{"compound": "amorphous Ti82La18 oxide", "method": "r²SCAN+rVV10", "remark": "a learned potential made the glass", "phonon entropy at 300 K [k_B per atom]": 2.21, "E_ZPE [meV atom⁻¹]": 71.4}
{"compound": "amorphous Sb22Ge20Se58", "method": "r²SCAN+rVV10", "remark": "a learned potential made the glass", "phonon entropy at 300 K [k_B per atom]": 5.14, "E_ZPE [meV atom⁻¹]": 24.6}